First-principles data

r2SCAN meta-GGA predicts that BeCd4S2Te3 in Cm has a unit cell volume (20 atoms) of 572.2 Å³ and a volume per atom of 28.61 Å³.
r2SCAN meta-GGA predicts that BaRhZn2 in R3m has a unit cell volume (hexagonal axes) of 283.3 Å³ and a number of formula units Z of 3.
r2SCAN meta-GGA predicts that KCd2Zn2P3 in R-3m has a unit cell volume (hexagonal axes) of 538.6 Å³ and a number of formula units Z of 3.
r2SCAN meta-GGA predicts that CaTi2O5 in Pbam has a unit cell volume of 377.6 Å³, a number of formula units Z of 4 and a volume per atom of 11.80 Å³.
r2SCAN+rVV10 predicts that Rb2MgGeS4 in C2 has a unit cell volume of 457.1 Å³, a number of formula units Z of 2 and a volume per atom of 28.57 Å³.
r2SCAN meta-GGA predicts that Zr2Au6Al in C2/m has a unit cell volume (18 atoms) of 326.9 Å³.
r2SCAN meta-GGA gives palmierite-type tribarium phosphate a unit cell volume (hexagonal axes, 39 atoms) of 574.9 Å³.
r2SCAN meta-GGA gives LaMgCuAg in F-43m a unit cell volume (16 atoms) of 353.4 Å³.
r2SCAN meta-GGA gives LiNi2O4 in P2/m a unit cell volume of 65.94 Å³ and a number of formula units Z of 1.
r2SCAN meta-GGA gives TiNbAlC in P-3m1 a unit cell volume (Z = 4) of 227.0 Å³.
r2SCAN meta-GGA predicts that HfZr3Sb2 in P-4m2 has a unit cell volume (6 atoms) of 134.9 Å³ and a volume per atom of 22.48 Å³.
r2SCAN+D3(BJ)-ATM predicts that Ag2PS4 in I-42m has a unit cell volume of 320.3 Å³ and a number of atoms in the cell of 14.